DFT results

| Crystal | Space group | Method | Remark | Result |
|---|---|---|---|---|
| Ti9N | C2/m, #12 | r²SCAN | - | magnetic moment 0.00 μB per formula unit |
| La2O | R-3m, #166 | r²SCAN | - | net magnetic moment 0.00 μB/formula unit |
| Lu2V2O7 | C2/m | r2SCAN+rVV10 | the magnetic order is undecided | magnetic moment per formula unit 2.00 μB |
| OsSc2 | Fd-3m, #227 | r²SCAN | the magnetic order is undecided | total spin moment per formula unit 0.2 μB |
| CoMnGe | P6_3/mmc, #194 | PBEsol+SOC | - | magnetic moment 2.86 μB/formula unit |
| alpha-Ta2C | - | r2SCAN+rVV10 | - | total spin moment 0.00 μB/formula unit |
| Ir2V | Immm, #71 | GGA-PBE | - | net moment 0.00 μB per formula unit |
| Ti2AcNaO6 | Fm-3m, #225 | r²SCAN | - | net magnetic moment per formula unit 0.00 μB |
| WCrN2 | Amm2, #38 | r²SCAN | - | total spin moment 0.00 μB per formula unit |
| Sr3Li4Ge2N6 | C2/m, #12 | r²SCAN | - | total spin moment 0.00 μB/formula unit |
| AlNiMn | P6_3/mmc, #194 | GGA-PBE | - | net moment 3.23 μB per formula unit |
| FeSeO4 | Cmcm | PBEsol+SOC | not the ground state | total magnetic moment 3.67 μB per formula unit |
| Ba2NaO | Cmme, #67 | r2SCAN+rVV10 | - | total magnetic moment 0.00 μB/formula unit |
| perovskite ScGdO3 | - | DFT-LDA | in its own antiferromagnetic order | total magnetic moment 0.00 μB per formula unit |
| SrMn2As2 | P-3m1 | r2SCANh | in its own antiferromagnetic order | magnetic moment per formula unit 0.00 μB |
| ZrMoCoSi2 | I-4m2 | LAK | another spin order may be lower | net magnetic moment 2.68 μB/formula unit |
| Cd4CuO5 | I4/m, #87 | r2SCAN+U | - | net magnetic moment 0.00 μB/formula unit |
| CdMn3Ru4O12 | Im-3 | PBE+U | another spin order may be lower | magnetic moment 7.0 μB/formula unit |
| Ni2Pd5Sb | I4/mmm, #139 | OFR2 | other calculations of this phase find no net moment | magnetic moment 1.54 μB per formula unit |
| GeSi2O6 | Ibam | r²SCAN | - | net moment 0.00 μB/formula unit |
| NiNdSi3 | Cmmm, #65 | r²SCAN | 4f moments left out | total spin moment 0.00 μB/formula unit |
| Cr3AlC2 | P63/mmc | r²SCAN | - | total magnetic moment per formula unit 2.33 μB |
| TaKN2 | P2_12_12_1, #19 | r2SCAN+rVV10 | - | total spin moment 0.00 μB per formula unit |
| MoWV2O8 | P-6m2, #187 | LDA+U | another spin order may be lower | total spin moment 2.11 μB/formula unit |
| CaV2SiO6 | C2 | r²SCAN | another spin order may be lower | total magnetic moment 4.0 μB per formula unit |
| Cu3Co3FeNb | P-4m2, #115 | GGA-PBEsol | another spin order may be lower | net moment 4.51 μB/formula unit |
| C10H11Br3N4NiO | P-1, #2 | r2SCAN+rVV10 | - | net magnetic moment per formula unit 2.00 μB |
| 2H delafossite AlCuO2 | - | r²SCAN | - | magnetic moment 0.00 μB/formula unit |
| MnCdSe2 | P3m1, #156 | GGA-PBEsol | other calculations of this phase find no net moment | net moment per formula unit 5.0 μB |
| V3Ti3GeSi2 | P-6, #174 | GGA-PBEsol | another spin order may be lower | magnetic moment 1.40 μB/formula unit |
| RuLaBa2O6 | P-1, #2 | vdW-DF-cx | another spin order may be lower | magnetic moment 3.0 μB/formula unit |
| Pt27Cu5 | P4/mmm | r²SCAN | - | total spin moment 0.00 μB per formula unit |